Simulation summary

Q: What does AMSET (on HSE06's bands) give for SrAu2GeSe4 (space group I222)?
A: The mobility of electrons in the photodiode is 24.4 cm²/(V s) and the mobility of holes in the photodiode is 18.7 cm²/(V s).

Task: estimate the AMSET (on r2SCAN's bands) result for AgCuTiTe3 (space group C2/m).
Answer: mobility of electrons in the photodiode 80.3 cm²/(V s) and mobility of holes in the photodiode 241.6 cm²/(V s)